{"compound": "InCuSr", "space_group": "C2/m, monoclinic", "method": "DFT (r2SCAN)", "energy above hull [meV/atom]": 54, "cohesive energy [eV/atom]": 3.02, "states at Fermi level [per eV per atom]": 0.57, "unenhanced Sommerfeld coefficient [mJ/(mol K²)]": 3.99, "density [g/cm³]": 5.66}